When AuPb3Ag3Sb (space group Pmm2) is calculated with DFT-r2SCAN, the volume of the conventional unit cell (Z = 1) is 202.8 Å³.